{"compound": "lanthanum aluminum vanadium sulfide (La3AlVS7)", "space_group": "P63, No. 173", "method": "r2SCAN and HSE06", "remark": "signs depend on the cell's orientation", "piezo coefficient d14 [pC/N]": -1.6, "piezo coefficient d15 [pC/N]": 2.4, "piezo coefficient d31 [pC/N]": 16.0, "piezo coefficient d33 [pC/N]": -45.1}
{"compound": "monoclinic Cu2SiS3", "space_group": "Cc, No. 9", "method": "r²SCAN", "remark": "signs depend on the cell's orientation", "piezo coefficient d11 [pC/N]": 1.2, "piezo coefficient d12 [pC/N]": -0.6, "piezo coefficient d13 [pC/N]": -0.4, "piezo coefficient d15 [pC/N]": 0.8, "piezo coefficient d24 [pC/N]": 1.1, "piezo coefficient d26 [pC/N]": -1.5}
{"compound": "strontium vanadium oxide (Sr8V6O19)", "space_group": "C2, No. 5", "method": "r2SCAN+U and HSE06", "remark": "signs depend on the cell's orientation", "piezo coefficient d14 [pC/N]": 0.2, "piezo coefficient d16 [pC/N]": 1.3, "piezo coefficient d21 [pC/N]": -0.2, "piezo coefficient d22 [pC/N]": 2.5, "piezo coefficient d23 [pC/N]": -0.3, "piezo coefficient d25 [pC/N]": 0.2}